DFT results

In2Te2S3 in C2/m was studied in rev-vdW-DF2, where its unit cell volume (14 atoms) equals 391.2 Å³.
HgZrS3 in R-3c was studied in PBEsol, where its unit cell volume (hexagonal axes, 30 atoms) equals 664.7 Å³.
K in Im-3m was studied in PBEsol (remark: doubtful), where its unit cell volume (2 atoms) equals 137.0 Å³.
Within r2SCAN, Ta3Nb3Pt2 in R32 is found to have a unit cell volume (hexagonal axes) of 414.4 Å³ and a number of formula units Z of 3.
tetragonal GaLiPd2Se4 in P4/nmm, #129 was studied in r2SCAN, where its unit cell volume (Z = 2) equals 358.6 Å³.
Within vdW-DF2, triclinic Br4OW in P1, #1 is found to have a unit cell volume of 174.3 Å³ and a number of atoms in the cell of 6.
MgZn3O4 in Pm was studied in LDA+U, where its unit cell volume equals 91.92 Å³, its number of formula units Z equals 1 and its volume per atom equals 11.49 Å³.
Within r2SCAN, monoclinic Al2CoNi3 in P2/m, #10 (remark: doubtful) is found to have a unit cell volume (Z = 1) of 68.67 Å³ and a volume per atom of 11.44 Å³.
Within MACE-MPA-0 (machine-learned potential), monoclinic As3Cd3GaIn2S3 in Cm, #8 is found to have a unit cell volume of 650.1 Å³ and a number of atoms in the cell of 24.
cubic AlAs4In3 in P-43m, #215 was studied in PBE, where its unit cell volume equals 222.1 Å³, its number of formula units Z equals 1 and its volume per atom equals 27.76 Å³.
rhombohedral B2CZr in R-3m, #166 was studied in MACE-MPA-0 (machine-learned potential), where its unit cell volume (hexagonal axes, 36 atoms) equals 366.8 Å³.
trigonal Al2GaN3 in P-3m1, #164 was studied in PET-OMAD-S (machine-learned potential), where its unit cell volume (6 atoms) equals 52.00 Å³ and its volume per atom equals 8.667 Å³.
La2NiAlO6 in P4/mmm was studied in PET-OMat-S (machine-learned potential), where its unit cell volume (Z = 1) equals 113.1 Å³ and its volume per atom equals 11.31 Å³.
Within r2SCAN+rVV10, rhombohedral CaLa4Te8Y3 in R-3m, #166 is found to have a unit cell volume (hexagonal axes) of 1514 Å³ and a number of formula units Z of 3.
AuSbO2 in P21/m was studied in r2SCAN, where its unit cell volume equals 130.5 Å³, its number of formula units Z equals 2 and its volume per atom equals 16.32 Å³.
Within LDA, tetragonal AgZn in I41/amd, #141 is found to have a unit cell volume of 116.5 Å³, a number of formula units Z of 4 and a volume per atom of 14.57 Å³.